Calculated properties

| Compound | Space group | Method | Remark | Net moment per formula unit [μB] |
|---|---|---|---|---|
| K3TbF6 | R3 | DFT (r2SCAN) | 4f moments left out | 0.00 |